With r²SCAN+rVV10, we obtain for Ag2MnSiSe4 (No. 31) a constant-volume heat capacity at 50 K of 80.8 J/(mol K), a constant-volume heat capacity at 100 K of 134.4 J/(mol K), a constant-volume heat capacity at 200 K of 174.4 J/(mol K), a constant-volume heat capacity at 298 K of 186.4 J/(mol K), a constant-volume heat capacity at 600 K of 196.0 J/(mol K) and a constant-volume heat capacity at 1000 K of 198.4 J/(mol K).
With r²SCAN+rVV10, we obtain for MgAs2Te4 (No. 166) a constant-volume heat capacity at 50 K of 86.1 J/(mol K), a constant-volume heat capacity at 100 K of 138.6 J/(mol K), a constant-volume heat capacity at 200 K of 163.8 J/(mol K), a constant-volume heat capacity at 298 K of 169.4 J/(mol K), a constant-volume heat capacity at 600 K of 173.6 J/(mol K) and a constant-volume heat capacity at 1000 K of 174.3 J/(mol K).
With r2SCAN, we obtain for CuZnRhF6 (No. 102) a constant-volume heat capacity at 50 K of 39.6 J/(mol K), a constant-volume heat capacity at 100 K of 100.8 J/(mol K), a constant-volume heat capacity at 200 K of 168.3 J/(mol K), a constant-volume heat capacity at 298 K of 194.4 J/(mol K), a constant-volume heat capacity at 600 K of 216.0 J/(mol K) and a constant-volume heat capacity at 1000 K of 221.4 J/(mol K).
With r2SCAN, we obtain for NiAlS2 (No. 24) a constant-volume heat capacity at 50 K of 18.8 J/(mol K), a constant-volume heat capacity at 100 K of 43.2 J/(mol K), a constant-volume heat capacity at 200 K of 73.2 J/(mol K), a constant-volume heat capacity at 298 K of 85.6 J/(mol K), a constant-volume heat capacity at 600 K of 96.0 J/(mol K) and a constant-volume heat capacity at 1000 K of 98.4 J/(mol K).
With r²SCAN+U, we obtain for Ca5FeO6 (No. 12) a constant-volume heat capacity at 50 K of 24 J/(mol K), a constant-volume heat capacity at 100 K of 101 J/(mol K), a constant-volume heat capacity at 200 K of 208 J/(mol K), a constant-volume heat capacity at 298 K of 251 J/(mol K), a constant-volume heat capacity at 600 K of 286 J/(mol K) and a constant-volume heat capacity at 1000 K of 294 J/(mol K).
With r²SCAN+U, we obtain for Y2FeRuO7 (No. 74) a constant-volume heat capacity at 50 K of 29 J/(mol K), a constant-volume heat capacity at 100 K of 86 J/(mol K), a constant-volume heat capacity at 200 K of 170 J/(mol K), a constant-volume heat capacity at 298 K of 213 J/(mol K), a constant-volume heat capacity at 600 K of 256 J/(mol K) and a constant-volume heat capacity at 1000 K of 267 J/(mol K).
With r2SCAN, we obtain for Zr3Pd4Bi4 (No. 121) a constant-volume heat capacity at 50 K of 109 J/(mol K), a constant-volume heat capacity at 100 K of 204 J/(mol K), a constant-volume heat capacity at 200 K of 253 J/(mol K), a constant-volume heat capacity at 298 K of 264 J/(mol K), a constant-volume heat capacity at 600 K of 272 J/(mol K) and a constant-volume heat capacity at 1000 K of 274 J/(mol K).
Calculations on BaP2 (No. 14) with r²SCAN+rVV10 yield a constant-volume heat capacity at 50 K of 25.5 J/(mol K), a constant-volume heat capacity at 100 K of 45.3 J/(mol K), a constant-volume heat capacity at 200 K of 62.4 J/(mol K), a constant-volume heat capacity at 298 K of 68.4 J/(mol K), a constant-volume heat capacity at 600 K of 73.2 J/(mol K) and a constant-volume heat capacity at 1000 K of 74.1 J/(mol K).
Calculations on Sr2La2O5 (Cmce) with r2SCAN yield a constant-volume heat capacity at 50 K of 46.8 J/(mol K), a constant-volume heat capacity at 100 K of 110.7 J/(mol K), a constant-volume heat capacity at 200 K of 174.6 J/(mol K), a constant-volume heat capacity at 298 K of 198.0 J/(mol K), a constant-volume heat capacity at 600 K of 216.9 J/(mol K) and a constant-volume heat capacity at 1000 K of 221.4 J/(mol K).
Calculations on BaCa2MgSi2O8 (No. 147) with r2SCAN yield a constant-volume heat capacity at 50 K of 38 J/(mol K), a constant-volume heat capacity at 100 K of 108 J/(mol K), a constant-volume heat capacity at 200 K of 202 J/(mol K), a constant-volume heat capacity at 298 K of 252 J/(mol K), a constant-volume heat capacity at 600 K of 315 J/(mol K) and a constant-volume heat capacity at 1000 K of 336 J/(mol K).
With r²SCAN+U, we obtain for BaSr2Fe2O6 (No. 139) a constant-volume heat capacity at 50 K of 46 J/(mol K), a constant-volume heat capacity at 100 K of 117 J/(mol K), a constant-volume heat capacity at 200 K of 196 J/(mol K), a constant-volume heat capacity at 298 K of 231 J/(mol K), a constant-volume heat capacity at 600 K of 262 J/(mol K) and a constant-volume heat capacity at 1000 K of 270 J/(mol K).
With r²SCAN+U, we obtain for Ba2MnTiO6 (No. 166) a constant-volume heat capacity at 50 K of 34 J/(mol K), a constant-volume heat capacity at 100 K of 85 J/(mol K), a constant-volume heat capacity at 200 K of 160 J/(mol K), a constant-volume heat capacity at 298 K of 198 J/(mol K), a constant-volume heat capacity at 600 K of 234 J/(mol K) and a constant-volume heat capacity at 1000 K of 244 J/(mol K).